Simulation summary

perturbation theory (r2SCAN) gives Sn2Be2As3P (space group C2) an electronic permittivity, as AMSET was given it of 11.0.
r2SCAN meta-GGA predicts that Ga2ZnTa (space group I-4m2) has a bulk modulus of 141 GPa.